DFT results

compound	space group	method	absorption of a small sphere in water (400 to 700 nm) [μm²/μm³]	absorption of a small sphere in water (700 to 1350 nm) [μm²/μm³]
tetragonal NbCuGe₂	P4/nmm	DFT-r2SCAN	9.3	3.0